Calculated properties

[DFT (r2SCAN)] WZnCa₂O₆ [No. 12] (remark: without LO-TO splitting): maximum zone-center phonon frequency (no LO-TO splitting) = 840 cm⁻¹
[Boltzmann equation in PET-MAD, on a structure that the potential relaxed and DFT didn't] In₅Li₂P₃Te₂S₂ [No. 119], temperature: 300: MLIP-BTE ⟨κ_lat⟩ at 300 K = 11.87 W/mK, isotopically pure mean κL at 300 K (MLIP, BTE) = 12.41 W/mK, phonon ⟨Γ/ω⟩ at 300 K (MLIP, BTE) = 0.96 %, coherence (tunnelling) conductivity normalised to total κL at 300 K (BTE, MLIP force constants) = 1.00 %, four-phonon scattering fraction for heat-carrying phonons at 300 K (BTE, MLIP) = 14.7 %, phonon mean-free-path at a normalised accumulated thermal conductivity of 0.5 at 300 K (Peierls–Boltzmann equation, ML interatomic potential) = 101.6 nm
[DFT (r2SCAN)] Pt₆Ni₂Co [No. 69]: electric field gradient (EFG) Vzz at cobalt nuclei = -8.05 ×10²¹ V/m², Co quadrupolar coupling constant CQ (absolute value) = 81.7 MHz, highest ν_NQR(Co) = 17.5 MHz, electric field gradient (EFG) Vzz at nickel nuclei = 3.55 ×10²¹ V/m², ηQ(Ni) = 0.03
[r²SCAN with HSE06 band edges] enargite-type Cu₃PS₄, nitrogen replacing sulfur, lattice site 2a (0 0.14 0.62), growth environment most favourable for its incorporation: midgap formation energy = 1.27 eV
[hybrid DFT (HSE06)] orthorhombic FeLi₃F₆: max abs(m) in Fe atomic spheres = 4.11 μ_B, max abs(m) in F atomic spheres = 0.10 μ_B
[hybrid DFT (HSE06)] TiSc₂Cs₂Se₆ [No. 12]: theoretical band gap = 1.43 eV
[DFT (r2SCAN)] Al₃MnNiPtZr₃ [No. 174]: bulk modulus B0 = 152 GPa
[PBEsol+SOC] PuBr₃, nanosheet (remark: doubtful): near-Fermi-level density of states (DOS, window half-width ≈ 0.2 eV) = 1.964 states/eV per atom